Computed values

formula	space group	functional	result
indium monosulfide	No. 194	PBE+D3(BJ)	unit cell volume 210.9 Å³; number of formula units Z 4
zinc metastannate	No. 155	LDA	unit cell volume (hexagonal axes, 30 atoms) 335.6 Å³
W₂NiP₃	No. 12	r2SCAN	unit cell volume (Z = 4) 336.0 Å³
Pb₂Cd₃SeTe₄	No. 107	SevenNet-0 (machine-learned potential)	unit cell volume (20 atoms) 615.0 Å³